{"compound": "Sn3WP6O24", "space_group": "R3", "system": "absolute temperature 300 K", "method": "r2SCAN", "volumetric specific heat at constant volume [MJ/(m³ K)]": 1.93}
{"compound": "α-Cu2P2O7", "space_group": "C2/c", "system": "at 300 K", "method": "r2SCAN", "volumetric specific heat at constant volume [MJ/(m³ K)]": 2.45}